First-principles data

In2NiCa (Cmcm)
functional: DFT (r2SCAN)
net magnetic moment: 0.00 μB per formula unit

InRh3Ca2 (P63/mmc)
functional: DFT (r2SCAN)
magnetic moment per formula unit: 0.00 μB

Np3AlRb2O12 (R-3m)
functional: DFT (r2SCAN)
magnetic moment per formula unit: 0.00 μB

Sn2Cu2Ce (P4/nmm)
functional: DFT (r2SCAN)
M_tot per f.u.: 0.00 μB

AuNi5 (P4/mmm)
functional: HSE12s
remark: doubtful: the cell isn't fully relaxed; another spin order may be lower
magnetic moment per formula unit: 5.40 μB

Hg3Rb3Cl5 (P2/m)
functional: r2SCAN+rVV10
total spin moment: 0.00 μB per formula unit

HgAgSbI6 (R3)
functional: r2SCAN+rVV10
total magnetic moment: 0.00 μB per formula unit

MgNa2Ge5 (P1)
functional: DFT (r2SCAN)
total magnetic moment per formula unit: 0.00 μB

Rb3TlCe3Se8 (R-3m)
functional: r2SCAN+rVV10
total magnetic moment: 1.73 μB per formula unit

BiBeCl5 (C2/c)
functional: r2SCAN+rVV10
magnetic moment: 0.00 μB/formula unit

In2IrLi (Fm-3m)
functional: DFT (r2SCAN)
total spin moment per formula unit: 0.00 μB

Zn3CuNaTe4 (P63mc)
functional: HSE06+D3
net moment per formula unit: 0.00 μB